Simulation summary

| formula | space group | theory | total spin moment M<sub>spin</sub> with spin–orbit coupling (SOC) [μB per formula unit] |
|---|---|---|---|
| Cs<sub>2</sub>KNp<sub>3</sub>S<sub>8</sub> | R3m, #160 | r2SCAN+rVV10 | 7.62 |
| O<sub>6</sub>PaV<sub>3</sub> | R3, #146 | r2SCAN+U | 2.00 |